Calculated properties

Within HSEsol, Ag16In16PSe15S15At (space group P1) is found to have a conventional cell volume (64 atoms) of 1645 Å³.